Computed values

La5MgAl4 [P4/mmm, #123] by r2SCAN → width of hyperbolic range 0.00 eV, mean interband ε2 from 800 to 2500 nm 40
La2Sc2O5 [Imma, #74] by r2SCAN → mean absorption of a small sphere in water from 400 to 700 nm 8.0 μm² per μm³
cesium bromide (CsBr) [P63/mmc, #194], P63/mmc before relaxation by QSGW → computed smallest direct gap 7.288 eV; vs experiment: CsBr (Pm-3m): band gap = 7.18 eV
shandite-type Ni3In2S2 by G0W0 from r²SCAN → lifetime of electrons at 2 eV by G0W0 5.2 fs, inelastic mean free path of electrons at 2 eV by G0W0 2.9 nm, inelastic mean free path of electrons at 5 eV by G0W0 1.2 nm, lifetime of holes at 2 eV by G0W0 3.4 fs, inelastic mean free path of holes at 2 eV by G0W0 0.35 nm
ordered AlP0.25As0.5Sb0.25 [I-4, #82] by GFN1-xTB (tight binding) → volume 22.3 Å³ per atom
Ba3LaNb2O9 [P-3m1, #164] by r2SCAN → magnetic moment 0.02 μB per atom
kyawthuite (bismuth antimonate) by r2SCAN → band edge's slope at 300 K (valence edge at a fixed lattice) 0.44 meV/K, band edge's zero point shift (valence edge at a fixed lattice) 242 meV, band edge's shift at 300 K (valence edge at a fixed lattice) 321 meV
AgMg2GaS4 [I-42m, #121] by an optimally tuned hybrid (PBE-based) → tuned share of exact exchange at short range 33.2 %, spread of the Wannier function that it's tuned on 2.06 Å²
wurtzite gallium nitride, complex formed by a vacancy on the nitrogen sublattice and germanium incorporated on the gallium sublattice by HSE06 → transition level above valence band (+2/+1) 2.19 eV, transition level below conduction band (+2/+1) 1.01 eV, transition level above valence band (+1/0) 2.46 eV, transition level below conduction band (+1/0) 0.74 eV
BeCdSn2As4 [I-4, #82], hole transport by HSE06+SOC → highest power factor over relaxation time (with a coefficient of at least 100 microvolt per K, 300 K) 5.6 ×10¹⁰ W/(m K² s), highest power factor over relaxation time (with a coefficient of at least 100 microvolt per K, 600 K) 24 ×10¹⁰ W/(m K² s)
Pd2PtAg2Au2 [C2/m, #12] by r2SCAN → absorption of a small sphere in water (400 to 700 nm) 19 μm²/μm³, absorption of a small sphere in water (700 to 1350 nm) 4.0 μm²/μm³
Y2PtCu3Ga4 [P-4m2] by r2SCAN → electrons per atom (filled shells, Y 4d) 2.1, band centre from the Fermi level (filled shells, Y 4d) -2.44 eV, electrons per atom (filled shells, Pt 5d) 9.0, band centre from the Fermi level (filled shells, Pt 5d) -3.70 eV, electrons per atom (filled shells, Cu 3d) 9.7, band centre from the Fermi level (filled shells, Cu 3d) -3.47 eV
ordered Sc3Te0.5Se1.5 [P21/m, #11] by r2SCAN → plasma frequency 1.67 eV, rms Fermi velocity 2.28 ×10⁵ m/s, resistivity times mean free path 42.8 ×10⁻¹⁶ Ω m², lowest plasma frequency 1.57 eV, highest plasma frequency 1.86 eV, resistivity times mean free path along best axis 37.1 ×10⁻¹⁶ Ω m²
Ca2Rh5B4 [Fmmm], (111) surface, ending in half a plane of Rh over Ca by r2SCAN → surface energy 1.93 J/m²
neodymium orthoferrite (NdFeO3) by r2SCAN → Neel temperature without 4f moments 640 K, mean field temperature without 4f moments 869 K, Curie Weiss temperature without 4f moments -803 K, magnon bandwidth 100 meV, fastest magnon speed 35 km/s
LaBS3 [P21/m, #11], (100) slab, 15.1-Å-thick slab by r2SCAN → surface electron affinity 3.92 eV
Rb2AgScI6 [Fm-3m, #225] by r2SCAN → r2SCAN gap without the coupling 2.47 eV
LiNi3O4 [C2/m], start: r²SCAN+U by G0W0 from r²SCAN+U → splitting of the conduction edge between the spins by G0W0 from r2SCAN+U 1.45 eV, splitting of the valence edge between the spins by G0W0 from r2SCAN+U 0.47 eV
Ti4PN2 [Cmcm, #63] by r2SCAN → mean Bader charge (Ti) 1.42 e, mean Bader charge (P) -1.89 e, mean Bader charge (N) -1.89 e
SrMg2SbAs [P-3m1, #164], chemically disordered alloy by HSE06 → computed band gap with spin-orbit coupling 1.51 eV, computed least direct gap 2.18 eV, computed gap bowing 0.24 eV
Ni14GaSn [P4/mmm, #123] by r2SCAN → magnetisation 0.53 T, spin polarisation at Fermi level -73 %
CH2CoO3 [R-3, #148] by r²SCAN+U+rVV10 → electron density of states mass 10 m_e, effective density of conduction states at 300 K 8.3e+20 per cm³, distance to the next conduction band of its spin 0.01 eV, distance to the conduction bottom of the other spin 0.04 eV, hole density of states mass 22 m_e, effective density of valence states at 300 K 2.6e+21 per cm³
TaW5Mo [Fmm2, #42] by r2SCAN → lattice constant a 3.179 Å, lattice constant b 4.510 Å, lattice constant c 31.47 Å, density 17.61 g/cm³, mean distance to the nearest neighbour 2.733 Å, shortest distance between two atoms 2.726 Å
BaLaSi4N7 [P63mc, #186], T/K = 600 by r2SCAN → lattice thermal conductivity 2.1 W/(m K), isotopically pure lattice thermal conductivity 2.1 W/(m K), lattice thermal conductivity in 100 nm grains 1.8 W/(m K), lattice thermal diffusivity 0.73 mm²/s, isochoric heat capacity 2.81 MJ/(m³ K), heat capacity weighted anharmonic linewidth percent of frequency 4.1
MgZn2BeO4 [I-42m, #121] by DD-r²SCANH with spin-orbit coupling → excess of the least direct gap over the band gap by DD-r2SCANH 0.00 eV
Au2Sn2O3 [P1, #1] by r²SCAN+rVV10 → formation energy -1.23 eV per atom
ordered NaGaS1.5Se0.5 [C2, #5] by HISS (remark: without LO-TO splitting) → highest zone-center phonon 389 cm⁻¹
CaFeCmHfO6 [F-43m, #216] by r²SCAN+U → net moment 0.00 μB per formula unit
PbBiFeTiO6 [Imm2] by r²SCAN+U → energy above hull 19 meV/atom, density 7.65 g/cm³, formation energy with spin-orbit coupling -1.948 eV/atom
Ba2Ga5Sn3 [C2/c, #15] by r2SCAN → elastic constant (C46) -2.0 GPa
AgNi(SO4)2 [P-1, #2] by r²SCAN+U → electrons per atom (filled shells, Ag 4d) 9.5, band centre from the valence band top (filled shells, Ag 4d) -2.43 eV, electrons per atom (filled shells, Ni 3d) 8.2, band centre from the valence band top (filled shells, Ni 3d) -2.46 eV, electrons per atom (filled shells, S 3p) 1.2, band centre from the valence band top (filled shells, S 3p) -6.45 eV
VAl10 [Fd-3m, #227] by r2SCAN → nearest neighbours (V–Al) 2.54 Å, nearest neighbours (Al–Al) 2.65 Å